DFT results

With r²SCAN, we obtain for CuYBC (P4/nmm) a hyperbolic bandwidth of 0.16 eV and an average interband ε₂ between 800 and 2500 nm of 15.
With PET-OMat-S (machine-learned potential), we obtain for Ag2CdGeSe3Te (Cm) (-0.8% biaxial strain in the (010) plane) a frequency of the lowest Γ-point optical mode (negative values denote imaginary frequencies) of 27.87 cm-1.
Calculations on Sr4Th3UN8 (R-3m) with r²SCAN yield a ħω_p of 2.10 eV, a r.m.s. Fermi speed of 2.97 ×10⁵ m/s, a λ × ρ_0 of 38.0 ×10⁻¹⁶ Ω m², a ħω_p,min of 1.89 eV, a maximum plasma energy ħω_p of 2.46 eV and a resistivity–mean free path product along the best axis of 30.0 ×10⁻¹⁶ Ω m².
With r²SCAN+rVV10, we obtain for Cr4SeS5 (P1) a cell volume per atom of 17.4 Å^3/atom.
With r²SCAN, we obtain for HfTi2Sn (Cmcm) a zz component of the Hf electric-field-gradient tensor in its principal axis system of 8.16 ×10²¹ V/m², an electric field gradient asymmetry η at the hafnium nucleus of 0.21, a Hf quadrupolar coupling constant C_Q (absolute value) of 665 MHz, a Hf NQR frequency ν_NQR (highest line) of 142 MHz, a zz component of the Ti electric-field-gradient tensor in its principal axis system of 4.87 ×10²¹ V/m² and an electric field gradient asymmetry η at the titanium nucleus of 0.46.
With r²SCAN, we obtain for Ca2SnBi4 (I4/mmm) a lattice parameter a of 6.854 angstrom and a cell length c of 9.603 angstrom.
Calculations on C6H5BF2O2 (P21/c) with r²SCAN+rVV10 yield an O 2p electron count per atom (filled states) of 4.9, a mean energy of the filled oxygen 2p states measured from the valence band edge of -4.43 eV, a F 2p electron count per atom (filled states) of 5.3 and a mean energy of the filled fluorine 2p states measured from the valence band edge of -5.64 eV.
Calculations on lanthanum yttrium aluminum oxide (La7YAl8O24) (Pm-3m) with r²SCAN yield a mean atoms-in-molecules (AIM) charge on La of 2.15 e, a mean atoms-in-molecules (AIM) charge on Y of 2.27 e, a mean atoms-in-molecules (AIM) charge on Al of 2.60 e and a mean atoms-in-molecules (AIM) charge on O of -1.59 e.
With r²SCAN+U shifted to the HSE06 gap, we obtain for Gd3Fe5O12 (Ia-3d) a RI (long-wavelength limit) of 2.13, an electronic contribution to the dielectric constant of 4.52, a n(589 nm) of 2.20, an Abbe's number of 20, an E_onset (direct absorption, α = 1/μm) of 3.89 eV and a calculated optical absorption onset relative to E_g of 0.72 eV.
With r²SCAN, we obtain for Mn2Pd2PtCu2 intermetallic (C2/m) an electronic density of states at the Fermi level N(E_F) of 0.43 per eV per atom.
Calculations on ScNaSi2O6 (C2/c) with r²SCAN yield a mean Na Bader volume of 8.2 Å^3, a mean Sc Bader volume of 8.3 Å^3, a mean Si Bader volume of 2.8 Å^3 and a mean O Bader volume of 15.3 Å^3.
Calculations on cobalt nickel aluminum germanide (Co3Ni3Al5Ge) (Cmm2) with r²SCAN yield a cell volume per atom of 11.6 Å^3/atom.